First-principles data

Within r2SCAN+U, WCoSr2O6 (C2/m, monoclinic) is found to have a dE_g/dP of -25.3 meV/GPa, a computed ∂E_g/∂(ln V) of 3.78 eV, a computed volume deformation potential of the minimum direct band gap of 3.17 eV, a slope of ln(magnetic moment) vs. ln(volume) of 0.00 and a bulk modulus B of 149 GPa.
Within r2SCAN, OsLa2NaO6 (P21/c, monoclinic) is found to have a dE_g/dP of -13.6 meV/GPa, a computed ∂E_g/∂(ln V) of 1.57 eV, a computed volume deformation potential of the minimum direct band gap of 1.62 eV, a slope of ln(magnetic moment) vs. ln(volume) of 0.09 and a bulk modulus B of 116 GPa.
Within r2SCAN+rVV10, BaSrHfS4 (I4mm) is found to have a dE_g/dP of -31.1 meV/GPa, a computed ∂E_g/∂(ln V) of 2.04 eV, a computed volume deformation potential of the minimum direct band gap of 2.51 eV and a bulk modulus B of 65.4 GPa.
Within r2SCAN, VCaNaO4 (Cmcm, orthorhombic) is found to have a dE_g/dP of 3.5 meV/GPa, a computed ∂E_g/∂(ln V) of -0.28 eV, a computed volume deformation potential of the minimum direct band gap of -0.26 eV and a bulk modulus B of 79.6 GPa.
Within r2SCAN+rVV10, Ca3TeSe2 (P-3m1, trigonal) is found to have a dE_g/dP of -58.9 meV/GPa, a computed ∂E_g/∂(ln V) of 2.90 eV, a computed volume deformation potential of the minimum direct band gap of 1.67 eV and a bulk modulus B of 49.2 GPa.
Within r2SCAN+rVV10, C16H18O2 (Fdd2, orthorhombic) is found to have a dE_g/dP of -137 meV/GPa, a computed ∂E_g/∂(ln V) of 1.48 eV, a computed volume deformation potential of the minimum direct band gap of 1.31 eV and a bulk modulus B of 10.8 GPa.
Within r2SCAN, SrInTaO5 (C2/c) is found to have a dE_g/dP of 79.7 meV/GPa, a computed ∂E_g/∂(ln V) of -6.01 eV, a computed volume deformation potential of the minimum direct band gap of -5.88 eV and a bulk modulus B of 75.5 GPa.
Within r2SCAN+rVV10, C9H6N3O7Tb (P-1, triclinic) (remark: 4f levels left out) is found to have a dE_g/dP of 57.8 meV/GPa, a computed ∂E_g/∂(ln V) of -1.40 eV, a computed volume deformation potential of the minimum direct band gap of -1.04 eV and a bulk modulus B of 24.3 GPa.
Mg3Cs4H10 (Cmce, orthorhombic) was studied in r2SCAN, where its dE_g/dP equals 17.7 meV/GPa, its computed ∂E_g/∂(ln V) equals -0.36 eV, its computed volume deformation potential of the minimum direct band gap equals -0.56 eV and its bulk modulus B equals 20.6 GPa.
Co2MgBaF8 (P-1, triclinic) was studied in r2SCAN+U, where its dE_g/dP equals 6.6 meV/GPa, its computed ∂E_g/∂(ln V) equals -0.32 eV, its computed volume deformation potential of the minimum direct band gap equals -0.32 eV, its slope of ln(magnetic moment) vs. ln(volume) equals 0.02 and its bulk modulus B equals 48.9 GPa.
Within r2SCAN, TiBa2O4 (I4/mmm, tetragonal) is found to have a dE_g/dP of 3.8 meV/GPa, a computed ∂E_g/∂(ln V) of -0.44 eV, a computed volume deformation potential of the minimum direct band gap of -0.84 eV and a bulk modulus B of 113 GPa.
Sn5Se4 (P21/c, monoclinic) was studied in r2SCAN+rVV10, where its dE_g/dP equals -284 meV/GPa, its computed ∂E_g/∂(ln V) equals 7.36 eV, its computed volume deformation potential of the minimum direct band gap equals 6.27 eV and its bulk modulus B equals 25.9 GPa.
SrCo2P2O8 (P-1, triclinic) was studied in r2SCAN+U, where its dE_g/dP equals -27.7 meV/GPa, its computed ∂E_g/∂(ln V) equals 2.29 eV, its computed volume deformation potential of the minimum direct band gap equals 2.29 eV, its slope of ln(magnetic moment) vs. ln(volume) equals 0.01 and its bulk modulus B equals 82.7 GPa.
Within r2SCAN, Cs2TiO8P2 (P212121, orthorhombic) is found to have a dE_g/dP of 24.3 meV/GPa, a computed ∂E_g/∂(ln V) of -0.69 eV, a computed volume deformation potential of the minimum direct band gap of -0.69 eV and a bulk modulus B of 28.3 GPa.
Cr8Fe3MgO16 (P-4m2, tetragonal) was studied in r2SCAN+U, where its dE_g/dP equals -2.9 meV/GPa, its computed ∂E_g/∂(ln V) equals 0.56 eV, its slope of ln(magnetic moment) vs. ln(volume) equals 0.21 and its bulk modulus B equals 191 GPa.
Sr2NO6H3 (P-62m, hexagonal) was studied in r2SCAN, where its dE_g/dP equals -37.4 meV/GPa, its computed ∂E_g/∂(ln V) equals 2.28 eV, its computed volume deformation potential of the minimum direct band gap equals 3.26 eV and its bulk modulus B equals 60.8 GPa.